According to r2SCAN and r2SCAN+rVV10, Sr2MgP2 in Cmc2_1 has an ω_LO,max of 375 cm^-1.

According to r²SCAN, AuSiAs in R3m (uniaxially strained by -1.5% along [11-20]) (remark: without LO-TO splitting) has a highest phonon wavenumber at q = 0 (without LO–TO splitting) of 488 cm^-1.

According to r2SCAN+U, LiZnFeF6 in P321 has a splitting between the top valence band and the next same-spin band of 0.00 eV.

At the r²SCAN level, LaNb2O6 in C2/m shows a Nb quadrupolar coupling magnitude of 36.0 MHz and a highest ν_NQR(Nb) of 5.68 MHz.